DFT results

compound & symmetry & case & functional & remark & top optical phonon [cm⁻¹] \\
\hline
In2AlGaP3As & Cm & -0.5% biaxial strain in the (010) plane & DFT (r2SCAN) & without LO-TO splitting & 402 \\
TlMgAsO4·6H2O & Pmn21 & - & r2SCAN+rVV10 & has imaginary modes; without LO-TO splitting & 3528 \\
GaAl2B2N5 & Cm & [001]–[010] shear strain: +5.4% & DFT (r2SCAN) & without LO-TO splitting & 1017 \\
Ga2SbB2P5 & Cm & - & DFT-PBEsol & without LO-TO splitting & 742 \\
Ti2Co2Al & Immm & - & EAM (force field) & doubtful: it relaxed to a cell whose proportions differ from the given one's by over 8%; without LO-TO splitting & 333 \\
MgZn3Se3Te & P3m1 & - & WC & without LO-TO splitting & 303 \\
CaGeIn4Se8 & R3m & same cell size and shape as CaGeIn4S8 & SevenNet-0 (machine-learned potential) & doubtful: a control may not isolate what it is meant to, or may not be quite as described; without LO-TO splitting & 252 \\
Ti(SO4)2 & R3 & - & DFT (r2SCAN) & without LO-TO splitting & 1406 \\
CaZnGa & P6_3/mmc & at a pressure of 0.5 GPa & DFT (LDA) & without LO-TO splitting & 216 \\
Ca2SnGeTe4 & P2/m & - & r2SCAN+rVV10 & has imaginary modes; without LO-TO splitting & 197 \\
HfTaNb & P3m1 & - & PET-OMat-S (machine-learned potential) & without LO-TO splitting & 148 \\
ZrTa2Al4 & I4/mmm & - & SevenNet-0 (machine-learned potential) & without LO-TO splitting & 357 \\